Calculated properties

[GGA-PBEsol] Pb2AlLiO6 (R3, no. 146): conventional cell volume (hexagonal axes) = 343.9 Å³, number of formula units Z = 3
[GGA-PBEsol] Cu4YP2 (P4_2/mnm, no. 136): conventional cell volume (14 atoms) = 191.5 Å³
[r2SCAN+rVV10] YLiC6Te2 (P2_1/m, no. 11): conventional cell volume (Z = 2) = 347.2 Å³
[SOGGA] TaZr2N3 (Immm, no. 71): conventional cell volume (12 atoms) = 134.7 Å³, volume per atom = 11.23 Å³
[GGA-PBE] Ba2ZnCdO2Se2 (Pm): conventional cell volume = 386.1 Å³, number of formula units Z = 2
[GGA-PBEsol] Al6Cu2CoPt (P3m1, no. 156): conventional cell volume (Z = 1) = 146.6 Å³, volume per atom = 14.66 Å³
[r2SCAN+rVV10] 2H-TaTe2: conventional cell volume = 165.6 Å³, number of formula units Z = 2, volume per atom = 27.60 Å³
[PET-MAD-S 1.6 (machine-learned potential)] W2TiGeSi5 (I4mm): conventional cell volume = 247.7 Å³, number of formula units Z = 2, volume per atom = 13.76 Å³
[rVV10] In2Te2ClBr (Cm, no. 8): conventional cell volume = 417.4 Å³, number of formula units Z = 2, volume per atom = 34.79 Å³
[SCAN] GaZn2Au (P4/mmm, no. 123): conventional cell volume (4 atoms) = 62.39 Å³
[r2SCAN+rVV10] MoTi4S5Se5 (P3m1, no. 156): conventional cell volume = 303.9 Å³, number of atoms in the cell = 15, volume per atom = 20.26 Å³
[PET-MAD-S 1.6 (machine-learned potential)] LuBaTe2H (P4/mmm, no. 123): conventional cell volume = 149.5 Å³, number of formula units Z = 1
[LDA] L21 AlAu2Sc: conventional cell volume (16 atoms) = 269.2 Å³
[r2SCAN+U] Cu3NiO9P2 (P2_1/c, no. 14): conventional cell volume (60 atoms) = 636.6 Å³, volume per atom = 10.61 Å³
[PET-MAD-S 1.6+D3(BJ) (machine-learned potential)] ZnCaAsI (P3m1, no. 156): conventional cell volume (4 atoms) = 125.0 Å³, volume per atom = 31.25 Å³
[r²SCAN] Ca3PtAl8O16 (Cm): conventional cell volume = 581.8 Å³, number of atoms in the cell = 56
[HSEsol] USb2 (P4/nmm, no. 129): conventional cell volume = 160.6 Å³, number of formula units Z = 2, volume per atom = 26.76 Å³
[SevenNet-l3i5 (machine-learned potential)] MoW3 (P4/nmm, no. 129): conventional cell volume = 128.8 Å³, number of formula units Z = 2
[vdW-DF-cx] ilmenite SnTiO3: conventional cell volume (hexagonal axes, 30 atoms) = 455.7 Å³
[GGA-PBE] CSi7 (R3, no. 146): conventional cell volume (hexagonal axes) = 382.8 Å³, number of formula units Z = 3
[GGA-PBEsol] Ge2SnSiO8 (P1, no. 1): conventional cell volume = 205.9 Å³, number of formula units Z = 1
[MACE-MPA-0 (machine-learned potential)] CoFe3Hf4 (P4/mmm, no. 123): conventional cell volume = 123.2 Å³, number of formula units Z = 1, volume per atom = 15.40 Å³
[r2SCAN+U] V2NiO6 (P4_2/mnm, no. 136): conventional cell volume = 176.2 Å³, number of formula units Z = 2, volume per atom = 9.790 Å³
[GGA-PBEsol] Zn5Au2Pd (I4/mmm, no. 139): conventional cell volume = 233.7 Å³, number of atoms in the cell = 16, volume per atom = 14.61 Å³